* GaIrMg4 in I4/mcm: DFT-r2SCAN theoretical band gap 0.00 eV